Computed values

According to DFT-PBEsol, Zn2NF in I41/amd has a cell volume of 176.9 Å³ and a number of atoms in the cell of 16.
At the DFT (r2SCAN) level, B2 MgTb shows a conventional cell volume (Z = 1) of 54.62 Å³.
At the DFT (r2SCAN) level, Al<sub>18</sub>Hf<sub>2</sub>ThW<sub>2</sub> in #227 shows a volume of the conventional unit cell (184 atoms) of 3100 Å³.
At the DFT-PBEsol level, CeO in #160 (remark: not the ground state) shows a conventional cell volume (hexagonal axes, 12 atoms) of 236.0 Å³.
According to PBE+D3(BJ), trigonal Se in #154 has a unit-cell volume (3 atoms) of 72.59 Å³.
According to vdW-DF2, Mg<sub>3</sub>O<sub>8</sub>Zn<sub>5</sub> in #5 has a volume of the unit cell of 432.7 Å³ and a number of formula units Z of 2.
According to DFT (r2SCAN), La3Au3As4 in I-43d has a unit-cell volume of 950.8 Å³ and a number of formula units Z of 4.
At the DFT-PBEsol level, hcp Os shows a conventional cell volume of 27.67 Å³, a number of atoms in the cell of 2 and a volume per atom of 13.83 Å³.
According to vdW-DF2, Cd<sub>3</sub>SeTe<sub>3</sub>Zn in #160 has a unit-cell volume (hexagonal axes, 24 atoms) of 858.9 Å³ and a volume per atom of 35.79 Å³.
According to SevenNet-0 (machine-learned potential), Li2SnS3 in Cc has a cell volume (24 atoms) of 547.6 Å³ and a volume per atom of 22.82 Å³.
At the PET-OMat-S (machine-learned potential) level, IrNi<sub>3</sub>Pd<sub>2</sub>Si<sub>3</sub> in #38 shows a unit cell volume of 227.7 Å³ and a number of formula units Z of 2.
At the DFT (r2SCAN) level, CoCuGe<sub>2</sub>Zr<sub>2</sub> in #11 shows a unit-cell volume (12 atoms) of 190.4 Å³ and a volume per atom of 15.87 Å³.
According to r2SCAN+D3(BJ), PtSe<sub>2</sub>Te<sub>2</sub>Zr in #156 has a unit-cell volume of 154.3 Å³ and a number of atoms in the cell of 6.
According to BLYP, Rh in Fm-3m has a cell volume V of 59.28 Å³ and a number of atoms in the cell of 4.
According to PET-OMat-S (machine-learned potential), Li<sub>2</sub>NbSe<sub>6</sub>V in #83 has a cell volume V (10 atoms) of 221.3 Å³.
According to DFT (r2SCAN), B<sub>2</sub>CHf<sub>5</sub>Te<sub>2</sub> in #166 has a volume of the unit cell (hexagonal axes) of 518.4 Å³ and a number of formula units Z of 3.